Calculations on p-type transport in LiH₂AsO₄ (lithium dihydrogen arsenate) (space group No. 33) with r2SCAN with spin–orbit coupling (remark: The holes are so heavy that they may hop rather than move in bands, which the calculation assumes) yield a Seebeck coefficient (1e+18 cm⁻³ doping, 900 K) of 892 μV K⁻¹, a Seebeck coefficient (1e+19 cm⁻³ doping, 900 K) of 694 μV K⁻¹, a Seebeck coefficient (1e+20 cm⁻³ doping, 900 K) of 495 μV K⁻¹ and a Seebeck coefficient (1e+21 cm⁻³ doping, 900 K) of 296 μV K⁻¹.
Calculations on electrons in Pb2TeO5 (space group C2/c) with r2SCAN with spin–orbit coupling yield a Seebeck coefficient (1e+18 cm⁻³ doping, 900 K) of -625 μV K⁻¹, a Seebeck coefficient (1e+19 cm⁻³ doping, 900 K) of -428 μV K⁻¹, a Seebeck coefficient (1e+20 cm⁻³ doping, 900 K) of -240 μV K⁻¹ and a Seebeck coefficient (1e+21 cm⁻³ doping, 900 K) of -104 μV K⁻¹.
Calculations on p-type transport in Rb₃PdF₅ (space group No. 127) with r2SCAN with spin–orbit coupling (remark: The holes are so heavy that they may hop rather than move in bands, which the calculation assumes) yield a Seebeck coefficient (1e+18 cm⁻³ doping, 900 K) of 866 μV K⁻¹, a Seebeck coefficient (1e+19 cm⁻³ doping, 900 K) of 671 μV K⁻¹, a Seebeck coefficient (1e+20 cm⁻³ doping, 900 K) of 473 μV K⁻¹ and a Seebeck coefficient (1e+21 cm⁻³ doping, 900 K) of 274 μV K⁻¹.
With HSE06 with spin–orbit coupling, we obtain for electrons in Ba4Ta2O9 (space group P63/m) a Seebeck coefficient (1e+18 cm⁻³ doping, 900 K) of -728 μV K⁻¹, a Seebeck coefficient (1e+19 cm⁻³ doping, 900 K) of -529 μV K⁻¹, a Seebeck coefficient (1e+20 cm⁻³ doping, 900 K) of -332 μV K⁻¹ and a Seebeck coefficient (1e+21 cm⁻³ doping, 900 K) of -144 μV K⁻¹.
Calculations on electrons in the conduction band of Ba₂Al₂O₅ (space group No. 74) with HSE06 with spin–orbit coupling yield a Seebeck coefficient (1e+18 cm⁻³ doping, 900 K) of -540 μV K⁻¹, a Seebeck coefficient (1e+19 cm⁻³ doping, 900 K) of -343 μV K⁻¹ and a Seebeck coefficient (1e+20 cm⁻³ doping, 900 K) of -162 μV K⁻¹.
With HSE06 with spin–orbit coupling, we obtain for p-type transport in Ba₃Ca₂Si₂N₆ (space group No. 15) a Seebeck coefficient (1e+18 cm⁻³ doping, 900 K) of 733 μV K⁻¹, a Seebeck coefficient (1e+19 cm⁻³ doping, 900 K) of 535 μV K⁻¹, a Seebeck coefficient (1e+20 cm⁻³ doping, 900 K) of 338 μV K⁻¹ and a Seebeck coefficient (1e+21 cm⁻³ doping, 900 K) of 152 μV K⁻¹.
With HSE06 with spin–orbit coupling, we obtain for p-type transport in CuScS₂ (space group No. 156) a Seebeck coefficient (1e+18 cm⁻³ doping, 900 K) of 717 μV K⁻¹, a Seebeck coefficient (1e+19 cm⁻³ doping, 900 K) of 519 μV K⁻¹, a Seebeck coefficient (1e+20 cm⁻³ doping, 900 K) of 322 μV K⁻¹ and a Seebeck coefficient (1e+21 cm⁻³ doping, 900 K) of 140 μV K⁻¹.
Calculations on holes in TlIO3 (space group R3m) with r2SCAN with spin–orbit coupling yield a Seebeck coefficient (1e+18 cm⁻³ doping, 900 K) of 736 μV K⁻¹, a Seebeck coefficient (1e+19 cm⁻³ doping, 900 K) of 538 μV K⁻¹, a Seebeck coefficient (1e+20 cm⁻³ doping, 900 K) of 344 μV K⁻¹ and a Seebeck coefficient (1e+21 cm⁻³ doping, 900 K) of 179 μV K⁻¹.
Calculations on p-type transport in Ag₂In₂SiSe₆ (space group No. 9) with HSE06 with spin–orbit coupling yield a Seebeck coefficient (1e+18 cm⁻³ doping, 900 K) of 717 μV K⁻¹, a Seebeck coefficient (1e+19 cm⁻³ doping, 900 K) of 520 μV K⁻¹, a Seebeck coefficient (1e+20 cm⁻³ doping, 900 K) of 326 μV K⁻¹ and a Seebeck coefficient (1e+21 cm⁻³ doping, 900 K) of 152 μV K⁻¹.
Calculations on electrons in the conduction band of SbSBr (antimony sulfide bromide) (space group No. 62) with r2SCAN with spin–orbit coupling yield a Seebeck coefficient (1e+18 cm⁻³ doping, 900 K) of -667 μV K⁻¹, a Seebeck coefficient (1e+19 cm⁻³ doping, 900 K) of -469 μV K⁻¹, a Seebeck coefficient (1e+20 cm⁻³ doping, 900 K) of -271 μV K⁻¹ and a Seebeck coefficient (1e+21 cm⁻³ doping, 900 K) of -85 μV K⁻¹.
Calculations on p-type transport in Mg₂ZnO₃ (space group No. 164) with HSE06 with spin–orbit coupling yield a Seebeck coefficient (1e+18 cm⁻³ doping, 900 K) of 874 μV K⁻¹, a Seebeck coefficient (1e+19 cm⁻³ doping, 900 K) of 676 μV K⁻¹, a Seebeck coefficient (1e+20 cm⁻³ doping, 900 K) of 479 μV K⁻¹ and a Seebeck coefficient (1e+21 cm⁻³ doping, 900 K) of 288 μV K⁻¹.
With r2SCAN with spin–orbit coupling, we obtain for electrons in the conduction band of PdBr₂ (palladium dibromide) (space group No. 15) (remark: The undoped crystal's own electrons and holes change the coefficient by 10 μV/K or more up to 10¹⁹ per cm³ at 900 K, and the second set's often at heavier doping and lower temperature too. Those values hang on the gap, and on giving electrons and holes the same relaxation time. r2SCAN usually makes a gap too narrow. HSE06 gives these bands a gap of 1.84 eV) a Seebeck coefficient (1e+18 cm⁻³ doping, 900 K) of -388 μV K⁻¹, a Seebeck coefficient (1e+19 cm⁻³ doping, 900 K) of -472 μV K⁻¹, a Seebeck coefficient (1e+20 cm⁻³ doping, 900 K) of -320 μV K⁻¹ and a Seebeck coefficient (1e+21 cm⁻³ doping, 900 K) of -148 μV K⁻¹.